First-principles data

formula	symmetry	system	functional	azimuthally averaged tensile surface stress [N/m]
michenerite (BiPdTe)	-	(110) facet, terminated by Bi over BiPd2Te	r2SCAN+rVV10	0.5
(001) TaSn2 surface	Fddd	terminated by half a plane of Sn over Sn	r²SCAN	2.6
(0001) dihafnium sulfide surface	P63/mmc	terminated by half a plane of S over Hf	r²SCAN	1.3
(0001) InSiO3 surface	P-31m	terminated by In over 3 O	r²SCAN	-0.3
BaSrTiSe4	P21/m	(001) surface, ending in Ba over Se	r2SCAN+rVV10	0.2
(110) A15 Ta3Au surface	Pm-3n	terminated by half a plane of Au over Ta	r²SCAN	2.3
(100) Fe8Pt surface	I4/mmm	terminated by 3 Fe over Fe2Pt	r²SCAN	2.7
(010) La2MgPt2Zn3 surface	Cm	terminated by La2MgPt2Zn3 over La2MgPt2Zn3	r²SCAN	1.1